Calculated properties

tetragonal Na2Ga3 in I4/mmm / DFT (LDA) / unit cell volume: 436.7 Å³ / number of formula units Z: 4 / volume per atom: 21.83 Å³
Al2GeSiO7 in Cm / SevenNet-0 (machine-learned potential) / cell volume V: 236.9 Å³ / number of formula units Z: 2
cubic gallium(II) selenide in F-43m / r²SCAN+D3(BJ) / conventional cell volume: 223.6 Å³ / number of formula units Z: 4 / volume per atom: 27.96 Å³
triclinic manganese(III) bromide in P-1 / r²SCAN+rVV10 / unit cell volume (8 atoms): 218.5 Å³
cubic CoAg7 in Fm-3m / MS1 (remark: not the ground state) / unit-cell volume (Z = 4): 522.6 Å³
ZrIr7 in Fm-3m / LAK / volume of the unit cell: 488.1 Å³ / number of formula units Z: 4
RbPd2Bi in R-3m / DFT (r2SCAN) / conventional cell volume (hexagonal axes, 12 atoms): 354.5 Å³
Fe2Al in I4/mcm / SOGGA / conventional cell volume: 147.5 Å³ / number of atoms in the cell: 12
monoclinic Sn5GeN8 in Pm / DFT-PBEsol / volume of the conventional unit cell: 218.8 Å³ / number of atoms in the cell: 14
chalcopyrite AgTlSe2 / DFT (r2SCAN) / unit cell volume: 468.1 Å³ / number of atoms in the cell: 16
orthorhombic Rb2TeSe in Pnma / r²SCAN+rVV10 / cell volume V: 599.0 Å³ / number of formula units Z: 4 / volume per atom: 37.44 Å³
monoclinic CdMnTe2 in Cm / DFT-PBE / conventional cell volume: 271.3 Å³ / number of formula units Z: 2
PdFe8Pt3 in P2/m / PET-OMat-S (machine-learned potential) / unit cell volume (12 atoms): 159.9 Å³
tetragonal MgHf2In in P4/mmm / DFT (r2SCAN) / unit cell volume: 84.91 Å³ / number of atoms in the cell: 4
In2GaAlSb4 in Cm / DFT-PBE / unit cell volume: 530.8 Å³ / number of formula units Z: 2
tetragonal ZrHfSi2Bi2 in P4mm / PET-OMAD-S (machine-learned potential) / unit cell volume: 125.0 Å³ / number of atoms in the cell: 6
MgVPd6 in P4/mmm / DFT (r2SCAN) / unit cell volume: 118.5 Å³ / number of formula units Z: 1 / volume per atom: 14.81 Å³
tetragonal V16Zn3Sn5 in P4/mmm / DFT (r2SCAN) / unit cell volume (24 atoms): 371.5 Å³
SiC2 in P-3m1 / non-SCC DFTB (tight binding) / unit-cell volume: 55.98 Å³ / number of atoms in the cell: 6
orthorhombic RbLuZnSe3 in Cmcm / r²SCANh / unit cell volume: 672.2 Å³ / number of formula units Z: 4
cubic La4Os6O19 in I23 / DFT (r2SCAN) / volume of the unit cell (Z = 2): 740.7 Å³
double perovskite Ba2YSbO6 in Fm-3m / PET-OMAD-S (machine-learned potential) / volume of the conventional unit cell: 594.8 Å³ / number of atoms in the cell: 40 / volume per atom: 14.87 Å³
Ag2Al2SeS3 in C2 / DFT-PBEsol / unit cell volume: 343.3 Å³ / number of atoms in the cell: 16
Pt2SeI2 in I41/amd / DFT (r2SCAN) / cell volume V (20 atoms): 696.6 Å³